Within r2SCAN+rVV10, SrBe2N2 (space group I4/mcm, no. 140) is found to have a conduction-band effective mass of 0.42 m0. Ru2HfGa (space group Fm-3m, no. 225) was studied in time-dependent LDA, where its main peak position of the TDDFT energy-loss function equals 22.5 eV. Within r2SCAN, Rb3Au7 (space group Cmmm, no. 65) is found to have a middle principal plasma frequency normalised by the highest of 0.60. Within PET-OMat, CeIrSi (space group Pnma, no. 62) (temperature: 1200) is found to have a mean linear thermal expansion coefficient from 300 to 1200 K by molecular dynamics with a universal interatomic potential of 22.9 ×10⁻⁶ K⁻¹. Within r2SCAN, KFeS2 (space group C2/c) is found to have a calculated smallest direct band-gap energy E_g,dir of 1.45 eV. CsCrF6 (space group R-3m, no. 166) was studied in r2SCAN+U (remark: the magnetic order is undecided), where its maximum local magnetic moment equals 0.87 μ_B, its volume magnetization μ_0M equals 0.08 T and its energy advantage of parallel spin alignment over the best alternative arrangement equals 0.0 meV per magnetic atom. Within r2SCANh, BaSr2Hf2O7 (space group I4/mmm, no. 139) is found to have a mean atomic volume of 14.9 Å^3/atom. Rb2Se3 (space group Cmc21, no. 36) was studied in DD-RSH-CAM with spin-orbit coupling, where its calculated band gap equals 2.20 eV. AuSnBi (space group F-43m) was studied in r2SCAN, where its mean atomic volume equals 27.2 Å^3/atom. CrZr6I12 (space group R-3) was studied in HSE06, where its calculated smallest direct band-gap energy E_g,dir equals 1.62 eV. Within PBEsol, NaMg3N (space group P63/mmc, no. 194) is found to have a phonon-limited resistivity along the most conductive direction at room temperature of 27.19 μΩ·cm, a ratio of the resistivity along the least conductive direction to that along the most conductive of 1.97, a ρ_ph(77 K) from Ziman's resistivity formula of 6.11 μΩ·cm, a temperature coefficient of resistivity (TCR) due to electron-phonon scattering at room temperature of 0.38 % per K, a τ_Drude(300 K) of 10.9 fs and an unscreened plasma energy ħω_p calculated with the PBEsol functional of 3.33 eV. Within PET-MAD (on structures that it relaxed, not DFT), an YRh2Ge2(001) slab (space group I4/mmm, no. 139) is found to have a dissociative adsorption barrier of gas-phase H2 (MLIP, on MLIP-relaxed structures) of 0.46 eV. Within r2SCAN, LiB3 (space group P6/mmm, no. 191) is found to have a G-modulus of 96 GPa and a Young's modulus of 225 GPa. The (010) surface of Cd2ZnTe3 (space group Imm2) (20.2 Å film) was studied in HSE06@PBE, where its calculated band gap equals 1.90 eV. CsCl-type LaIn (space group Pm-3m, no. 221) was studied in LDA, where its electronic density of states near the Fermi level (within about 0.2 eV) equals 0.635 states/eV per atom, its mean magnitude of the group velocity on the Fermi surface equals 3.154 10⁵ m/s, its G_Hill equals 21.38 GPa, its Hill-averaged Young's modulus equals 57.22 GPa, its elastic stiffness coefficient c11 equals 69.11 GPa and its elastic stiffness coefficient c12 equals 53.96 GPa. spinel manganese orthostannate was studied in r2SCAN+U, where its ρ equals 5.58 g/cm3. TiVF6 (space group R-3) was studied in r2SCAN+rVV10, where its ρ equals 3.48 g/cm3, its decomposition energy (negative if stable) equals -43 meV per atom and its cohesive energy equals 5.43 eV atom⁻¹. Na2CdS2 (space group P2/m) was studied in r2SCAN+rVV10, where its magnetization M equals 0.00 μ_B/atom. C15 ScCo2 (NM calculation) was studied in PBE, where its G-modulus equals 71 GPa and its Young's modulus equals 185 GPa. Experiment gives Al(OH)3 (phase not stated) a formation enthalpy of -304.9 kcal/mol (291 K, precipitated). Within r2SCAN+U+rVV10, Al(OH)3 (space group R3c) (no spin) is found to have an enthalpy of formation of -1.92 eV atom⁻¹. Within PBE, Hg2ZnTe2Cl2 (space group I212121) is found to have an enthalpy of formation of -0.56 eV atom⁻¹. layered LiRhO2 (space group R-3m) (-2% biaxial strain in the (0001) plane) was studied in PBEsol, where its mean atomic volume equals 9.1 Å^3/atom. The (010) surface of CsRbSiBrI5 (space group Imm2) (11.9 Å film) was studied in MS2, where its calculated E_g^dir equals 0.795 eV. Within r2SCAN, Li2MgF4 (space group Cmmm) is found to have a static dielectric constant κ of 8.8.